First-principles data

With r2SCAN, we obtain for Ba4Sr2Pd in C2/m a Sr–Pd nearest-neighbor distance of 3.08 Å, a Ba–Pd nearest-neighbor distance of 3.13 Å and a shortest Ba–Ba distance of 4.30 Å.
Calculations on PtTi3Te6 in R-3 with r2SCAN yield a number of electrons in occupied 5d states per Pt atom of 9.1, a centre of gravity of the occupied Pt 5d states with respect to the Fermi energy of -3.68 eV, a number of electrons in occupied 3d states per Ti atom of 2.9, a centre of gravity of the occupied Ti 3d states with respect to the Fermi energy of -2.33 eV, a number of electrons in occupied 5s states per Te atom of 1.8 and a centre of gravity of the occupied Te 5s states with respect to the Fermi energy of -11.84 eV.
With r²SCAN + SOC, we obtain for electrons in KBiO2 in C2/c a thermoelectric power at 300 K and a carrier density of 1e+18 cm⁻³ of -457 μV K⁻¹, a thermoelectric power at 300 K and a carrier density of 1e+19 cm⁻³ of -262 μV K⁻¹, a thermoelectric power at 300 K and a carrier density of 1e+20 cm⁻³ of -95 μV K⁻¹ and a thermoelectric power at 300 K and a carrier density of 1e+21 cm⁻³ of -22 μV K⁻¹.
Calculations on AlBNP in Pmm2 (+2.4% uniaxial strain along [001]) with r2SCAN yield an electronic density of states near the Fermi level (within about 0.2 eV) of 0.167 states/eV per atom, an average electron speed at the Fermi level of 8.238 10⁵ m/s, a direction-averaged ωp of 5.567 eV, a directionally averaged resistivity–mean free path product of 14.82 10⁻¹⁶ Ω m², an elastic strain energy of 4.020 meV atom⁻¹ and a uniaxial stress σ (positive in tension) of 4.630 GPa.
With HSE06, we obtain for Pt2Pd3 in I4/mmm (+1.5% (110) biaxial strain, out-of-plane dimension fixed) a lowest optical-branch frequency at the BZ center (negative for an imaginary mode) of 56.04 cm^-1.
With r2SCAN, we obtain for NiAl4Sn in P4/mmm (remark: without LO-TO splitting) a highest Γ-point phonon frequency of 355 cm^-1.
With PBEsol, we obtain for BeHgMnTe3 in Imm2 (remark: not the ground state) a lowest optical-branch frequency at the BZ center (negative for an imaginary mode) of 26.88 cm^-1.
With r2SCAN, we obtain for Nb2Ru5Ir in Pbam a Fermi-level DOS including spin-orbit effects of 0.98 per eV per atom and an E_coh (SOC) of 6.46 eV atom⁻¹.